Computed values

Calculations on MoRu$_3$ (P-6m2) (T = 300 K) with r2SCAN yield an ω at 50% κ$_{ph}$ accumulation of 140 1/cm and an ω at 90% κ$_{ph}$ accumulation of 192 1/cm. Calculations on C$_2$Na$_2$Pt (P-3m1) (T = 600 K) with r2SCAN yield an ω at 50% κ$_{ph}$ accumulation of 61 1/cm and an ω at 90% κ$_{ph}$ accumulation of 589 1/cm. Calculations on TlPt2Se3 (P-3m1) (at 600 K) with r2SCAN yield an ω at 50% κ$_{ph}$ accumulation of 27 1/cm and an ω at 90% κ$_{ph}$ accumulation of 144 1/cm. With r2SCAN+U, we obtain for triclinic nickel metavanadate (T = 600 K) an ω at 50% κ$_{ph}$ accumulation of 73 1/cm and an ω at 90% κ$_{ph}$ accumulation of 247 1/cm. With r2SCAN, we obtain for kyanite (Al$_2$O$_5$Si) (T = 300 K) an ω at 50% κ$_{ph}$ accumulation of 119 1/cm and an ω at 90% κ$_{ph}$ accumulation of 238 1/cm. With r2SCAN, we obtain for AlO$_6$Y$_3$ (R-3) (T = 300 K) an ω at 50% κ$_{ph}$ accumulation of 72 1/cm and an ω at 90% κ$_{ph}$ accumulation of 174 1/cm. Calculations on SrInAlTe4 (P4/nbm) (at 600 K) with r2SCAN+rVV10 yield an ω at 50% κ$_{ph}$ accumulation of 30 1/cm and an ω at 90% κ$_{ph}$ accumulation of 71 1/cm. With r2SCAN, we obtain for half-Heusler PdSbY (F-43m) (T = 300 K) an ω at 50% κ$_{ph}$ accumulation of 67 1/cm and an ω at 90% κ$_{ph}$ accumulation of 125 1/cm. With r2SCAN+rVV10, we obtain for LiSbSr (Pnma) (T = 300 K) an ω at 50% κ$_{ph}$ accumulation of 59 1/cm and an ω at 90% κ$_{ph}$ accumulation of 94 1/cm. With r2SCAN, we obtain for barium gallate (BaGa$_2$O$_4$) (Ama2) (T = 300 K) an ω at 50% κ$_{ph}$ accumulation of 63 1/cm and an ω at 90% κ$_{ph}$ accumulation of 287 1/cm. Calculations on half-Heusler VCoSn (F-43m) (at 600 K) with r2SCAN yield an ω at 50% κ$_{ph}$ accumulation of 85 1/cm and an ω at 90% κ$_{ph}$ accumulation of 227 1/cm. Calculations on NSbSr$_3$ (P6$_3$/mmc) (T = 600 K) with r2SCAN+rVV10 yield an ω at 50% κ$_{ph}$ accumulation of 58 1/cm and an ω at 90% κ$_{ph}$ accumulation of 340 1/cm.